First-principles data

1. Co1 Hf1 Pt1 Rh1 (Pmmm): r2SCAN ε2 at 0.5 eV excluding the intraband (Drude) term 14, ε2 at 0.75 eV excluding the intraband (Drude) term 19, ε2 at 1 eV excluding the intraband (Drude) term 19, ε2 at 1.25 eV excluding the intraband (Drude) term 21, ε2 at 1.5 eV excluding the intraband (Drude) term 20, ε2 at 2 eV excluding the intraband (Drude) term 25